Computed values

## RbVBr3 in P63/mmc
DFT-LDA results
remark: not the ground state
magnetic moment: 3.0 μB/formula unit

## Fe5Co3Pt2 in P4/mmm, #123
WC results
remark: another spin order may be lower
total spin moment: 19.24 μB/formula unit

## CaIn2 in P6_3/mmc, #194
r²SCAN results
magnetic moment: 0.00 μB per formula unit

## Li3Hg3Sn in Cmmm
r2SCAN+rVV10 results
total magnetic moment: 0.00 μB/formula unit

## WAs in Pnma, #62
r2SCAN+rVV10 results
magnetic moment: 0.00 μB/formula unit

## Fe6PtNi in P4/mmm, #123
TPSS results
remark: another spin order may be lower
net moment: 17.12 μB per formula unit

## SrPtIrO6 in P312, #149
r²SCAN results
net magnetic moment per formula unit: 0.00 μB

## LiTiO2 in I4_1/amd, #141
r²SCAN results
net moment per formula unit: 0.00 μB

## Ti2W3C2N3 in P3m1
PBEsol+SOC results
remark: another spin order may be lower
magnetic moment: 0.63 μB/formula unit

## FeBC in P6_3mc, #186
r2SCAN+rVV10 results
remark: another spin order may be lower
magnetic moment per formula unit: 2.95 μB

## Tl2WCl6 in I4/mmm
r²SCAN results
total spin moment: 0.00 μB/formula unit

## TiMnIrRu in P4_2/mmc, #131
MS1 results
remark: another spin order may be lower
magnetic moment per formula unit: 4.02 μB

## CaPt3BeGe in P-6m2
r²SCAN results
net magnetic moment: 0.00 μB/formula unit

## Co2Pd2SiGe in P-6m2
GGA-PBEsol results
remark: not the ground state
magnetic moment: 1.04 μB/formula unit

## FeNb15O11 in P4/mmm, #123
r²SCAN results
magnetic moment: 0.00 μB per formula unit

## Fe4Se3F5 in Cmcm, #63
HSE results
remark: not the ground state
net magnetic moment per formula unit: 15.0 μB

## B2 MnNi
r²SCAN results
total magnetic moment: 4.81 μB per formula unit

## K2U2TiSe6 in C2/m
r2SCAN+rVV10 results
total spin moment: 6.00 μB per formula unit

## ZnBe5N4 in R3m
r²SCAN results
net magnetic moment per formula unit: 0.00 μB

## Cu3ZnFe8O16 in P1
r2SCAN+U results
total magnetic moment per formula unit: 13.00 μB

## CaNpCl6 in R-3, #148
r2SCAN+rVV10 results
total magnetic moment: 3.00 μB per formula unit

## Fe2AuC in C2/m
r²SCAN results
remark: another spin order may be lower
magnetic moment per formula unit: 3.71 μB

## Ni13Cu3 in Amm2, #38
r²SCAN results
net moment per formula unit: 8.78 μB

## Sr2Ge3 in P-1
r²SCAN results
total spin moment per formula unit: 0.00 μB